First-principles data

[r²SCAN+U] Mn5Si4O14 (P-1, no. 2): average Bader volume of Mn = 10.8 Å3, average Bader volume of Si = 2.8 Å3, average Bader volume of O = 15.6 Å3
[r²SCAN+rVV10 with HSE06 band edges] GaAs(110)/PdSe2(001): ΔEv (GaAs relative to PdSe2) = 0.12 eV
[HSE06] CaGeIrO5 (C2/c): calculated Eg (direct) = 1.57 eV
[r2SCAN] Ba5PdAu (C2/c): Bader partial charge averaged over Ba sites = 0.72 e, Bader partial charge averaged over Pd sites = -1.79 e, Bader partial charge averaged over Au sites = -1.82 e
[r²SCAN with HSE06 band edges] TaNi2 on a SiGe(001) substrate (remark: this method failed its lab check): φBn = 0.71 eV, φBp = 0.33 eV
[r2SCAN] Ni3PtZn4 (P4/mmm, no. 123): total magnetic moment per atom = 0.00 Bohr magnetons per atom
[r²SCAN+U] Cr(SO4)F (C2/c), (10-1) surface, ending in O over CrSO2F: energy of filled surface states above the top of the valence band = 0.35 eV, depth of empty surface states below the conduction band minimum = 0.52 eV, average surface stress (fxx + fyy)/2 (positive in tension) = 0.3 N/m
[r²SCAN+SOC] cubic Ca2Sn (Fm-3m) (remark: The undoped crystal's own electrons and holes change the coefficient by 10 μV/K or more up to 10¹⁸ per cm³ at 600 K and up to 10²⁰ at 900 K, and the second set's often at heavier doping and lower temperature too. Those values, of which some even have their sign reversed, hang on the gap, and on giving electrons and holes the same relaxation time. r2SCAN usually makes a gap too narrow. HSE06 gives these bands a gap of 0.93 eV): intrinsic thermopower at 600 K with a scattering rate proportional to the density of states = -665 μV K⁻¹, intrinsic thermopower at 900 K with a scattering rate proportional to the density of states = -443 μV K⁻¹
[r²SCAN+rVV10] I41md NbAs(001) on Pm-3m YPd3(110): minimum interfacial distance = 2.44 Å
[r2SCAN] RuIr3 (P4/mmm, no. 123): a = 2.707 Å, lattice constant c = 7.659 Å, density ρ = 20.06 g/cm3, mean nearest-neighbour distance = 2.694 Å, shortest interatomic contact = 2.690 Å
[r2SCAN] Sc6CuIn2 (P-62m, no. 189): density of states at the Fermi level = 0.59 per eV per atom
[r²SCAN+rVV10] Ge8Te7Se (R3m), at 300 K: phonon thermal conductivity = 2.4 W m⁻¹ K⁻¹, κL (isotopically pure) = 2.5 W m⁻¹ K⁻¹, polycrystalline lattice thermal conductivity (100 nm grain size) = 2.0 W m⁻¹ K⁻¹, lattice contribution to the thermal diffusivity = 1.6 mm²/s, isochoric heat capacity per unit volume = 1.51 MJ/(m³ K), heat-capacity-weighted mean anharmonic linewidth relative to frequency (%) = 1.7
[HSE06] Ba3Sb4O (P21/c), (010) surface, ending in BaSb over 2 Sb, from the bulk band edges: surface ionization energy = 3.48 eV
[r²SCAN+rVV10 with HSE06 band edges] Zn4TeSe3 (P-43m, no. 215), Te self-interstitial, at the chemical potential limit most favorable to the defect: defect formation energy of the +3 charge state for EF at the valence band edge = 2.96 eV, defect formation energy of the +2 charge state for EF at the valence band edge = 2.02 eV, defect formation energy of the +1 charge state for EF at the valence band edge = 2.29 eV
[r2SCAN] CaIrTeO6 (P-31c, no. 163): max. atomic-sphere spin moment ms = 0.46 Bohr magnetons
[MACE-MPA-0 (machine-learned potential)] AgCa2GaTe4 (I-42m, no. 121) (remark: without LO-TO splitting): top zone-centre optical mode = 179 1/cm